Computed values

crystal & method & remark & Allen–Feldman κ at 600 K [W/m·K] \\
\hline
Hf$_{0.59}$Sc$_{0.17}$Zr$_{0.15}$Si$_{0.09}$O$_x$ glass & r2SCAN+rVV10 & a learned potential made the glass; this method failed its lab check; its conductivities tend to be low & 0.977 \\